Simulation summary

Rb2Mg5Pb3 [I4/mmm] was studied in r2SCAN, where its free-carrier plasma energy without interband screening equals 2.01 eV, its minimum unscreened plasma energy over polarizations equals 0.50 eV, its lowest plasmon frequency equals 9.58 eV, its solar absorptance αs (opaque) equals 49 %, its visible light transmittance of a 10 nm film equals 16 % and its width of the energy range where the principal components of Re ε differ in sign equals 0.18 eV. Within r2SCAN+rVV10, La4Bi2PSe [P2/m] is found to have a free-carrier plasma energy without interband screening of 2.97 eV, a minimum unscreened plasma energy over polarizations of 2.90 eV, a lowest plasmon frequency of 0.80 eV, a width of the transparency window above the plasmon of 0.05 eV, a solar absorptance αs (opaque) of 65 % and a visible light transmittance of a 10 nm film of 44 %. BaCaAuSi3 [Fmmm] was studied in r2SCAN, where its free-carrier plasma energy without interband screening equals 1.74 eV, its minimum unscreened plasma energy over polarizations equals 1.40 eV, its lowest plasmon frequency equals 12.36 eV, its solar absorptance αs (opaque) equals 58 %, its visible light transmittance of a 10 nm film equals 26 % and its width of the energy range where the principal components of Re ε differ in sign equals 0.00 eV. Within r2SCAN, YNiIn [P-62m] is found to have a free-carrier plasma energy without interband screening of 3.79 eV, a minimum unscreened plasma energy over polarizations of 3.06 eV, a solar absorptance αs (opaque) of 44 %, a visible light transmittance of a 10 nm film of 23 % and a mean interband ε″ (800–2500 nm) of 27. HfPdGa2 [Cmcm] was studied in r2SCAN, where its free-carrier plasma energy without interband screening equals 4.18 eV, its minimum unscreened plasma energy over polarizations equals 3.45 eV, its lowest plasmon frequency equals 14.73 eV, its solar absorptance αs (opaque) equals 46 %, its visible light transmittance of a 10 nm film equals 23 % and its width of the energy range where the principal components of Re ε differ in sign equals 0.00 eV. Ca2Ir5B4 [Fmmm] was studied in r2SCAN, where its free-carrier plasma energy without interband screening equals 3.51 eV, its minimum unscreened plasma energy over polarizations equals 3.09 eV, its lowest plasmon frequency equals 11.09 eV, its solar absorptance αs (opaque) equals 51 %, its visible light transmittance of a 10 nm film equals 25 % and its width of the energy range where the principal components of Re ε differ in sign equals 0.00 eV. Within r2SCAN, CaScGa2Al2 [P-3m1] is found to have a free-carrier plasma energy without interband screening of 4.21 eV, a minimum unscreened plasma energy over polarizations of 4.15 eV, a lowest plasmon frequency of 13.95 eV, a plasmonic quality factor −ε1/ε2 at 633 nm of 0.03, a solar absorptance αs (opaque) of 41 % and a visible light transmittance of a 10 nm film of 26 %. Within r2SCAN, Ca2Zn4AlSi3 [P-4m2] is found to have a free-carrier plasma energy without interband screening of 4.27 eV, a minimum unscreened plasma energy over polarizations of 1.67 eV, a lowest plasmon frequency of 14.12 eV, a solar absorptance αs (opaque) of 47 %, a visible light transmittance of a 10 nm film of 20 % and a width of the energy range where the principal components of Re ε differ in sign of 0.34 eV. Y2Pd4GaSi3 [P-4m2] was studied in r2SCAN, where its free-carrier plasma energy without interband screening equals 4.93 eV, its minimum unscreened plasma energy over polarizations equals 3.73 eV, its lowest plasmon frequency equals 15.45 eV, its plasmonic quality factor −ε1/ε2 at 633 nm equals 0.36, its solar absorptance αs (opaque) equals 37 % and its visible light transmittance of a 10 nm film equals 37 %. ThTc4Ge2 [Cmmm] was studied in r2SCAN, where its free-carrier plasma energy without interband screening equals 3.04 eV, its minimum unscreened plasma energy over polarizations equals 1.92 eV, its lowest plasmon frequency equals 15.71 eV, its solar absorptance αs (opaque) equals 45 %, its visible light transmittance of a 10 nm film equals 14 % and its width of the energy range where the principal components of Re ε differ in sign equals 0.00 eV. Within r2SCAN, La2Cu3Zn5 [P-4m2] is found to have a free-carrier plasma energy without interband screening of 4.18 eV, a minimum unscreened plasma energy over polarizations of 3.23 eV, a lowest plasmon frequency of 12.30 eV, a plasmonic quality factor −ε1/ε2 at 633 nm of 0.75, a solar absorptance αs (opaque) of 31 % and a visible light transmittance of a 10 nm film of 31 %. Within r2SCAN, MgZn2-type KAg2 is found to have a free-carrier plasma energy without interband screening of 4.65 eV, a minimum unscreened plasma energy over polarizations of 4.55 eV, a plasmonic quality factor −ε1/ε2 at 633 nm of 0.32, a solar absorptance αs (opaque) of 38 % and a visible light transmittance of a 10 nm film of 35 %. Within r2SCAN, Mg2In3Sn4 [C2/m] is found to have a free-carrier plasma energy without interband screening of 5.25 eV, a minimum unscreened plasma energy over polarizations of 3.52 eV, a lowest plasmon frequency of 12.23 eV, a plasmonic quality factor −ε1/ε2 at 633 nm of 0.61, a solar absorptance αs (opaque) of 24 % and a visible light transmittance of a 10 nm film of 12 %. Within r2SCAN, Ni4IrPd3 [I4/mmm] is found to have a free-carrier plasma energy without interband screening of 5.39 eV, a minimum unscreened plasma energy over polarizations of 4.96 eV, a plasmonic quality factor −ε1/ε2 at 633 nm of 0.79, a solar absorptance αs (opaque) of 26 %, a visible light transmittance of a 10 nm film of 20 % and a width of the energy range where the principal components of Re ε differ in sign of 0.00 eV. HfCuZn4 [P4/mmm] was studied in r2SCAN, where its free-carrier plasma energy without interband screening equals 6.18 eV, its minimum unscreened plasma energy over polarizations equals 4.63 eV, its lowest plasmon frequency equals 14.75 eV, its plasmonic quality factor −ε1/ε2 at 633 nm equals 0.38, its solar absorptance αs (opaque) equals 34 % and its visible light transmittance of a 10 nm film equals 27 %. Within r2SCAN, SrPdZn2Si [Imm2] is found to have a free-carrier plasma energy without interband screening of 5.08 eV, a minimum unscreened plasma energy over polarizations of 4.48 eV, a lowest plasmon frequency of 12.99 eV, a plasmonic quality factor −ε1/ε2 at 633 nm of 0.25, a solar absorptance αs (opaque) of 39 % and a visible light transmittance of a 10 nm film of 27 %. Within r2SCAN, Sr4SnRuO8 [P4/mmm] is found to have a free-carrier plasma energy without interband screening of 1.70 eV, a minimum unscreened plasma energy over polarizations of 0.02 eV, a lowest plasmon frequency of 0.98 eV, an interband transition threshold of 2.24 eV, a width of the transparency window above the plasmon of 1.26 eV and a solar absorptance αs (opaque) of 83 %. Ca3Mg7Pd4 [C2/m] was studied in r2SCAN, where its free-carrier plasma energy without interband screening equals 4.39 eV, its minimum unscreened plasma energy over polarizations equals 3.93 eV, its lowest plasmon frequency equals 9.83 eV, its plasmonic quality factor −ε1/ε2 at 633 nm equals 1.9, its solar absorptance αs (opaque) equals 22 % and its visible light transmittance of a 10 nm film equals 43 %. Within r2SCAN, Pd5AuAs [P4/mmm] is found to have a free-carrier plasma energy without interband screening of 4.07 eV, a minimum unscreened plasma energy over polarizations of 3.86 eV, a plasmonic quality factor −ε1/ε2 at 633 nm of 0.26, a solar absorptance αs (opaque) of 38 %, a visible light transmittance of a 10 nm film of 27 % and a width of the energy range where the principal components of Re ε differ in sign of 0.00 eV. TaMoSi [P-62m] was studied in r2SCAN, where its free-carrier plasma energy without interband screening equals 2.38 eV, its minimum unscreened plasma energy over polarizations equals 1.91 eV, its lowest plasmon frequency equals 22.32 eV, its solar absorptance αs (opaque) equals 45 %, its visible light transmittance of a 10 nm film equals 13 % and its width of the energy range where the principal components of Re ε differ in sign equals 0.00 eV. Within r2SCAN, BaMgAg [Pnma] is found to have a free-carrier plasma energy without interband screening of 3.15 eV, a minimum unscreened plasma energy over polarizations of 2.43 eV, a lowest plasmon frequency of 8.25 eV, a plasmonic quality factor −ε1/ε2 at 633 nm of 0.76, a solar absorptance αs (opaque) of 35 % and a visible light transmittance of a 10 nm film of 40 %. La4CuAl3 [P4/mmm] was studied in r2SCAN, where its free-carrier plasma energy without interband screening equals 3.43 eV, its minimum unscreened plasma energy over polarizations equals 3.33 eV, its lowest plasmon frequency equals 11.89 eV, its plasmonic quality factor −ε1/ε2 at 633 nm equals 0.15, its solar absorptance αs (opaque) equals 39 % and its visible light transmittance of a 10 nm film equals 18 %. Mg5Ag4 [I4/mmm] was studied in r2SCAN, where its free-carrier plasma energy without interband screening equals 7.16 eV, its minimum unscreened plasma energy over polarizations equals 6.99 eV, its lowest plasmon frequency equals 8.90 eV, its plasmonic quality factor −ε1/ε2 at 633 nm equals 0.62, its solar absorptance αs (opaque) equals 21 % and its visible light transmittance of a 10 nm film equals 21 %. Within r2SCAN+rVV10, NbPd2Te3 [P2_1/m] is found to have a free-carrier plasma energy without interband screening of 2.36 eV, a minimum unscreened plasma energy over polarizations of 1.10 eV, a lowest plasmon frequency of 16.74 eV, a solar absorptance αs (opaque) of 55 %, a visible light transmittance of a 10 nm film of 28 % and a width of the energy range where the principal components of Re ε differ in sign of 0.00 eV.